DFT results

compound & space group & system & method & result \\
\hline
SrIrAlSi2 & I-4m2, no. 119 & - & DFT-r2SCAN & mean atomic volume 18.0 Å^3/atom \\
Y2Ga2Te & R-3m, no. 166 & - & DFT-r2SCAN & absorptive part of the interband relative permittivity at 3 eV 11; absorptive part of the interband relative permittivity at 5 eV 11 \\
InVBr3 & Pnma, no. 62 & - & DFT-HSE06 & calculated band gap 2.15 eV \\
LaPd5 on α-Ga2O3(0001) & - & - & DFT-r2SCAN & interface energy per unit area -0.54 J/m2 \\
Ba4Pu3O10 & I4/mmm & - & DFT-HSE06 & calculated band gap 3.50 eV \\
Zr4Al3 & P6/mmm, no. 191 & (10-10)-oriented surface & DFT-r2SCAN & surface energy 1.95 J/m2 \\
Ga2TeSe2 & Cc, no. 9 & hole-type charge carriers & HSE06+SOC & max. power factor/τ (T = 300 K) 4.0 ×10¹⁰ W/(m K² s); max. power factor/τ (T = 600 K) 12 ×10¹⁰ W/(m K² s); max. power factor/τ (T = 900 K) 22 ×10¹⁰ W/(m K² s) \\
Rb2PdSSe & Cmc21, no. 36 & - & PET-MAD-S 1.6 (machine-learned potential) & Hill shear modulus 10.44 GPa; Hill Young's modulus EH 28.24 GPa; Hill-averaged Poisson ratio 0.352; polycrystalline P-wave velocity 3.193 km s⁻¹; polycrystalline transverse sound velocity 1.527 km s⁻¹; Debye temperature ΘD from the average sound velocity 166.8 K \\
ScAgS2O8 & C2/m, no. 12 & - & HSE06+BSE & ground-state direct-exciton binding energy 1.731 eV; reflectance (589 nm) 7.310 %; refractive index at 589 nm 1.741 \\
LiLaHf2N4 & Cmcm & - & DFT-r2SCAN & effective hole mass along the crystallographic c axis 0.44 m_e; hole mass along the a-axis 2.1 m_e; m*h,b 4.6 m_e \\
LuScTe2BrCl & Pmm2, no. 25 & +3% biaxial strain in the (001) plane, other dimensions held & TASK & calculated band gap 1.63 eV \\
FrYO2 & P63/mmc, no. 194 & point defect O_i[0], 32-atom cell & DFT-r2SCAN & M_tot per cell 2 μ_B; maximum local spin moment 0.981 μ_B \\